Calculated properties

NbTe3 [P21/m] was studied in r²SCAN+rVV10, where its resistivity–mean free path product along the worst axis equals 205 ×10⁻¹⁶ Ω m².
Within r2SCAN, YPtAu2 [I-4m2] is found to have a resistivity–mean free path product along the worst axis of 17.9 ×10⁻¹⁶ Ω m².
ScPd2Al2 [C2/m] was studied in r2SCAN, where its resistivity–mean free path product along the worst axis equals 23.9 ×10⁻¹⁶ Ω m².
Within r2SCAN, Pd3CuS [P21] is found to have a resistivity–mean free path product along the worst axis of 23.2 ×10⁻¹⁶ Ω m².
SrMgCu2Si2 [P-3m1] was studied in r2SCAN, where its resistivity–mean free path product along the worst axis equals 18.7 ×10⁻¹⁶ Ω m².
Within r2SCAN, ScTiB4 [Immm] is found to have a resistivity–mean free path product along the worst axis of 13.8 ×10⁻¹⁶ Ω m².
Within r2SCAN, ordered HfGa1.5Al0.5 [Cmmm] is found to have a resistivity–mean free path product along the worst axis of 25.3 ×10⁻¹⁶ Ω m².